First-principles data

ordered Mg₀.₂Cd₀.₈Se (I4̄) was studied in r²SCAN+rVV10 and r²SCAN, where its average longitudinal optical (LO) phonon energy equals 27 meV.